RbCrI2F2 in P4/mmm
functional: r2SCAN with spin-orbit coupling in second variation
μ_orb of the most magnetic atom (r2SCAN): 0.031 μB